According to r2SCAN, NdMg$_4$Ga$_2$ (Cmmm) (remark: 4f moments left out) has a net moment per formula unit of 0.00 μB. At the r2SCAN level, Cs$_2$Cu$_2$TiSe$_4$ (P4$_2$/mcm) shows a magnetic moment of 0.00 μB per formula unit. According to HSE06, Fe$_2$CoPd$_3$ (P4/mmm) has a magnetic moment of 9.70 μB/formula unit. At the vdW-DF-C09 level, NiZrGeAs (P4/nmm) shows a net magnetic moment of 0.16 μB per formula unit. At the PBEsol+SOC level, Mn$_3$PtAs (P$\bar{4}$m2) shows a total spin moment of 0.00 μB per formula unit. At the PBE+U level, SrCuV$_2$F$_{11}$ (I4/m) (remark: another spin order may be lower) shows a total magnetic moment of 2.00 μB per formula unit. At the r2SCAN level, TaAu$_3$ (Pm$\bar{3}$m) shows a magnetic moment of 0.00 μB per formula unit. According to PBE+D3(BJ), VWSSe$_3$ (P3m1) (remark: another spin order may be lower) has a net moment per formula unit of 0.87 μB. At the r2SCAN level, Li2Dy3O(BO3)3 (P1) (remark: 4f moments left out) shows a magnetic moment of 0.00 μB per formula unit. At the r2SCAN level, Ca$_3$YZn$_4$ (Amm2) shows a total magnetic moment per formula unit of 0.00 μB. According to PBE, Eu$_2$MgZn (Fm$\bar{3}$m) has a total spin moment per formula unit of 0.00 μB. At the SCAN level, FePt$_6$Pd (P4/mmm) shows a total spin moment of 4.98 μB per formula unit. According to HSE06, Cs2GeF6 (Fm-3m) has a magnetic moment of 0.00 μB/formula unit. According to r2SCAN+rVV10, Sr$_2$AgO$_2$Br (R$\bar{3}$m) has a total spin moment of 0.00 μB per formula unit. At the r2SCAN+U level, Cr$_5$O$_{12}$ (R$\bar{3}$) shows a magnetic moment per formula unit of 0.00 μB. At the optB88-vdW level, δ-TiH$_2$ shows a net moment per formula unit of 0.00 μB. At the PBEsol level, V$_2$STe$_2$ (P$\bar{6}$m2) (remark: another spin order may be lower) shows a total magnetic moment per formula unit of 1.21 μB. At the r2SCAN level, CeB$_6$ (Pm$\bar{3}$m) (remark: other calculations of this phase find no net moment) shows a total spin moment per formula unit of 0.98 μB. At the r2SCAN+rVV10 level, CaGe$_3$Se$_4$ (Pm) shows a magnetic moment per formula unit of 0.00 μB. At the PBE level, K$_4$ZnCrSe$_4$ (Cmme) shows a net magnetic moment of 0.00 μB/formula unit. According to r2SCAN, ErZr3Ir2 (Pmc21) (remark: 4f moments left out) has a total spin moment of 0.00 μB/formula unit. At the N12 level, Fe$_7$Co (I4/mmm) shows a total spin moment of 17.93 μB per formula unit. At the r2SCAN level, Zr$_2$CoNi$_3$Si$_4$ (P$\bar{4}$m2) shows a total magnetic moment of 0.00 μB/formula unit. According to TPSS, Heusler Co2MnSi (Fm-3m) has a magnetic moment of 5.0 μB/formula unit.